DFT results

compound, method, remark, result
CdS0.1875Se0.8125/InP0.875Sb0.125 on InP0.875Sb0.125(110), HSE06 with spin–orbit coupling, this method failed a lab check: barrier for electrons, electron barrier from the first layer into the second 0.121 eV
Ge–Ge0.71875Si0.28125 heterointerface on a (110) Si0.75Ge0.25 substrate, HSE06 with spin–orbit coupling, -, electron barrier from the first layer into the second -0.0545 eV; hole barrier from the first layer into the second 0.307 eV; calculated first layer's gap 0.432 eV; calculated second layer's gap 0.685 eV
In0.1875Al0.5Ga0.3125Sb/AlAs0.5Sb0.5 on In0.9375Al0.0625As(001), HSE06 with spin–orbit coupling, -, electron barrier from the first layer into the second -0.266 eV; hole barrier from the first layer into the second 0.561 eV; calculated first layer's gap 1.094 eV; calculated second layer's gap 1.389 eV
BiGaO3–KSbO3 heterointerface on a (001) NdGaO3 substrate, a dielectric-dependent hybrid with spin–orbit coupling, this method failed a lab check: barrier for electrons, electron barrier from the first layer into the second -2.726 eV